Calculated properties

Compound & Space group & Theory & Phonon entropy at 50 K [J/(mol K)] & Phonon entropy at 100 K [J/(mol K)] & Phonon entropy at 200 K [J/(mol K)] & Phonon entropy at 298 K [J/(mol K)] & Phonon entropy at 600 K [J/(mol K)] & Phonon entropy at 1000 K [J/(mol K)] \\
\hline
SmBi2O4I & P4/mmm & r²SCAN & 32.8 & 86.4 & 172.8 & 237.6 & 366.4 & 466.4 \\